formula & space group & functional & remark & result \\
\hline
C22H17N & C2 & r2SCAN+rVV10 & - & hole mass (at 20° from [10−1]) 1.8 m_e; hole mass (at 14° from [101]) 4.9 m_e \\
tetragonal Ag$_2$BaGeS$_4$ (001)/cubic BaSnO$_3$ (100) stack & - & r2SCAN+rVV10 & - & work of separation 0.810 J/m²; shortest distance across 2.33 Å; interface dipole 1.31 eV \\
AlH$_2$Cl$_3$ & Cmcm & r2SCAN+rVV10 & - & mean Bader basin volume (Al) 4.5 Å³; mean Bader basin volume (H) 8.8 Å³; mean Bader basin volume (Cl) 31.7 Å³ \\
Rh3InSnSe2 & R-3m & r2SCAN & - & field gradient Vzz (Rh) 2.16 ×10²¹ V/m²; field gradient's asymmetry (Rh) 0.86; field gradient Vzz (In) 18.3 ×10²¹ V/m²; field gradient's asymmetry (In) 0.00; quadrupole coupling size (In) 341 MHz; highest NQR line (In) 56.9 MHz \\
Al$_2$S$_3$ & Cc & r2SCAN & without LO-TO splitting & top optical phonon 504 cm⁻¹ \\
TiNb$_2$CN$_2$ & P-3m1 & AM05 & - & energy of formation -1.34 eV per atom \\
tetragonal SrC$_2$ & - & r2SCAN & - & distance to the next valence band 1.01 eV \\
Sc$_2$CoNi$_2$Si & Cmcm & RPBE & - & adsorption energy of N by RPBE -1.07 eV \\